At the PET-OMAD-S (machine-learned potential) level, MoNi4 (I4/m) shows a directionally averaged linear coefficient of thermal expansion (CTE) at room temperature of 9.406 ppm/°C, a Grüneisen constant γ at room temperature of 1.910, an isobaric heat capacity C_p at room temperature of 117.00 J/(mol K) and an entropy at 298.15 K of 138.95 J/(mol K).

According to r2SCAN, Pd7Au3In (P1, no. 1) has an E_hull of 6 meV/atom, an E_coh of 4.00 eV per atom, a DOS(E_F) of 0.42 per eV per atom, a band-structure Sommerfeld coefficient γ_band of 10.9 mJ/(mol K²), a D_calc of 13.71 g/cm³ and a formation enthalpy with spin-orbit coupling of -0.248 eV per atom.